the platinum iridium silicide PtIrSi [F-43m, cubic] was studied in PET-OMAD-S (machine-learned potential), where its min. optical phonon freq. at Γ (imag. as negative) equals 185.6 cm-1, its average linear thermal expansion coefficient at 300 K equals 7.843 10⁻⁶/K, its thermodynamic Grüneisen parameter γth at 300 K equals 2.265, its Cp(300 K) equals 68.37 J/(mol K) and its S(298.15 K) equals 89.25 J/(mol K). Within PET-OMAD-S (machine-learned potential), V3SnN [Pm-3m] is found to have a min. optical phonon freq. at Γ (imag. as negative) of 174.7 cm-1, an average linear thermal expansion coefficient at 300 K of 8.922 10⁻⁶/K, a thermodynamic Grüneisen parameter γth at 300 K of 1.936, a Cp(300 K) of 105.65 J/(mol K) and a S(298.15 K) of 119.75 J/(mol K). Within r2SCAN, the magnesium nickel phosphide MgNiP [P4/nmm, tetragonal] is found to have a min. optical phonon freq. at Γ (imag. as negative) of 125.9 cm-1, an average linear thermal expansion coefficient at 300 K of 14.74 10⁻⁶/K, a basal-plane linear expansion coefficient α⊥ at 300 K of 16.29 10⁻⁶/K, a linear thermal expansion coefficient parallel to the c axis at 300 K of 11.64 10⁻⁶/K, a thermodynamic Grüneisen parameter γth at 300 K of 1.904 and a Cp(300 K) of 70.14 J/(mol K). B4P2AsSb [P-4m2, tetragonal] was studied in PET-OMAD-S (machine-learned potential), where its min. optical phonon freq. at Γ (imag. as negative) equals 118.9 cm-1, its average linear thermal expansion coefficient at 300 K equals 3.442 10⁻⁶/K, its basal-plane linear expansion coefficient α⊥ at 300 K equals 4.392 10⁻⁶/K, its linear thermal expansion coefficient parallel to the c axis at 300 K equals 1.544 10⁻⁶/K, its thermodynamic Grüneisen parameter γth at 300 K equals 0.692 and its Cp(300 K) equals 134.24 J/(mol K). Tl2Se5 [I4/m] was studied in PBEsol, where its min. optical phonon freq. at Γ (imag. as negative) equals 22.86 cm-1, its average linear thermal expansion coefficient at 300 K equals 11.39 10⁻⁶/K, its basal-plane linear expansion coefficient α⊥ at 300 K equals 12.89 10⁻⁶/K, its linear thermal expansion coefficient parallel to the c axis at 300 K equals 8.385 10⁻⁶/K, its thermodynamic Grüneisen parameter γth at 300 K equals 0.458 and its Cp(300 K) equals 170.66 J/(mol K). TiAg3Te4 [P-43m] was studied in PBEsol, where its min. optical phonon freq. at Γ (imag. as negative) equals 32.39 cm-1, its average linear thermal expansion coefficient at 300 K equals 11.28 10⁻⁶/K, its thermodynamic Grüneisen parameter γth at 300 K equals 0.402, its Cp(300 K) equals 197.12 J/(mol K) and its S(298.15 K) equals 368.08 J/(mol K). Within PBEsol, ScInN2 [P-3m1] is found to have a min. optical phonon freq. at Γ (imag. as negative) of 76.94 cm-1, an average linear thermal expansion coefficient at 300 K of 9.639 10⁻⁶/K, a thermodynamic Grüneisen parameter γth at 300 K of 2.007, a Cp(300 K) of 82.24 J/(mol K) and a S(298.15 K) of 83.36 J/(mol K). Within PBEsol, ordered Sn0.1Si0.9 [Imm2, orthorhombic] is found to have a min. optical phonon freq. at Γ (imag. as negative) of 69.79 cm-1, an average linear thermal expansion coefficient at 300 K of 2.084 10⁻⁶/K, a thermodynamic Grüneisen parameter γth at 300 K of 0.336, a Cp(300 K) of 20.51 J/(mol K) and a S(298.15 K) of 22.37 J/(mol K). ordered Hf0.5Zr0.5B2 [Pmmm, orthorhombic] was studied in r2SCAN, where its min. optical phonon freq. at Γ (imag. as negative) equals 198.3 cm-1, its average linear thermal expansion coefficient at 300 K equals 4.828 10⁻⁶/K, its thermodynamic Grüneisen parameter γth at 300 K equals 1.378, its Cp(300 K) equals 48.42 J/(mol K) and its S(298.15 K) equals 38.73 J/(mol K). ordered Sn0.25Si0.75 [P2/m, monoclinic] was studied in PET-OMAD-S (machine-learned potential), where its min. optical phonon freq. at Γ (imag. as negative) equals 38.84 cm-1, its average linear thermal expansion coefficient at 300 K equals 3.357 10⁻⁶/K, its thermodynamic Grüneisen parameter γth at 300 K equals 0.459, its Cp(300 K) equals 21.51 J/(mol K) and its S(298.15 K) equals 26.10 J/(mol K). CSi4 [C2/m, monoclinic] was studied in PBEsol, where its min. optical phonon freq. at Γ (imag. as negative) equals 100.5 cm-1, its average linear thermal expansion coefficient at 300 K equals 1.329 10⁻⁶/K, its thermodynamic Grüneisen parameter γth at 300 K equals 0.239, its Cp(300 K) equals 91.95 J/(mol K) and its S(298.15 K) equals 83.95 J/(mol K). Within PBEsol, the Pd-Au-In compound Pd2AuIn [P4/mmm, tetragonal] is found to have a min. optical phonon freq. at Γ (imag. as negative) of 100.7 cm-1, an average linear thermal expansion coefficient at 300 K of 12.59 10⁻⁶/K, a thermodynamic Grüneisen parameter γth at 300 K of 2.544, a Cp(300 K) of 100.00 J/(mol K) and a S(298.15 K) of 160.80 J/(mol K). CuInS2 (copper indium disulfide) [R3m, rhombohedral] was studied in PBEsol, where its min. optical phonon freq. at Γ (imag. as negative) equals 41.68 cm-1, its average linear thermal expansion coefficient at 300 K equals 8.137 10⁻⁶/K, its basal-plane linear expansion coefficient α⊥ at 300 K equals 7.574 10⁻⁶/K, its linear thermal expansion coefficient parallel to the c axis at 300 K equals 9.264 10⁻⁶/K, its thermodynamic Grüneisen parameter γth at 300 K equals 0.937 and its Cp(300 K) equals 92.48 J/(mol K). Within PBEsol, Zr4CN3 [Cmmm, orthorhombic] is found to have a min. optical phonon freq. at Γ (imag. as negative) of 149.9 cm-1, an average linear thermal expansion coefficient at 300 K of 5.943 10⁻⁶/K, a thermodynamic Grüneisen parameter γth at 300 K of 1.726, a Cp(300 K) of 157.44 J/(mol K) and a S(298.15 K) of 142.72 J/(mol K). the Y-Pd-Ag compound Y2PdAg [Fm-3m, cubic] was studied in r2SCAN, where its min. optical phonon freq. at Γ (imag. as negative) equals 56.22 cm-1, its average linear thermal expansion coefficient at 300 K equals 14.60 10⁻⁶/K, its thermodynamic Grüneisen parameter γth at 300 K equals 2.014, its Cp(300 K) equals 102.16 J/(mol K) and its S(298.15 K) equals 188.80 J/(mol K). ordered Ga0.5Al0.5Sb [R3m, rhombohedral] was studied in PBEsol, where its min. optical phonon freq. at Γ (imag. as negative) equals 37.73 cm-1, its average linear thermal expansion coefficient at 300 K equals 5.685 10⁻⁶/K, its basal-plane linear expansion coefficient α⊥ at 300 K equals 6.189 10⁻⁶/K, its linear thermal expansion coefficient parallel to the c axis at 300 K equals 4.677 10⁻⁶/K, its thermodynamic Grüneisen parameter γth at 300 K equals 0.649 and its Cp(300 K) equals 46.86 J/(mol K).